Simulation summary

rhombohedral intermetallic MnFe2Ni (R-3m) was studied in DFT (r2SCAN) (remark: doubtful), where its VRH shear modulus G equals 61.18 GPa, its aggregate Young's modulus Y (VRH) equals 161.7 GPa, its C11 equals 270.4 GPa, its C12 equals 102.5 GPa, its C13 equals 71.53 GPa and its C33 equals 331.0 GPa. tetragonal intermetallic Fe2PtAl3 (P4/mmm) (-1% uniaxial strain along [100]) was studied in PBEsol+DMFT, where its maximum long-time d-shell magnetic moment in the paramagnetic phase equals 0.348 μ_B, its largest instantaneous d-electron local moment equals 1.641 μ_B and its m*/m_band equals 1.459. melilite-type V2CoK2O7 was studied in r2SCAN+U, where its electron occupation of the 3p subshell per potassium atom equals 6.0, its occupied K 3p band centre relative to the VBM equals -11.94 eV, its electron occupation of the 3d subshell per cobalt atom equals 7.1, its occupied Co 3d band centre relative to the VBM equals -2.59 eV, its electron occupation of the 3d subshell per vanadium atom equals 2.9 and its occupied V 3d band centre relative to the VBM equals -3.87 eV. Within DFT (r2SCAN), a neutral Ca vacancy defect in orthorhombic Ca2GeO4 (Pnma) (site 4a at 0 0 0, Ca-rich) is found to have an unrelaxed defect formation energy of 10.96 eV and a change in net magnetic moment of 2 μ_B.